crystal & symmetry & method & remark & unit cell volume [Å³] & number of formula units Z \\
\hline
YCrO3 & Pnma & MACE-MPA-0 (machine-learned potential) & not the ground state & 229.3 & 4 \\